Computed values

Cr<sub>3</sub>AlC<sub>2</sub> (space group No. 194), (10-10) surface by the study of adsorption in HSE06+D4 (starting from r2SCAN's structures) => ΔE_O* (HSE06+D4) -1.40 eV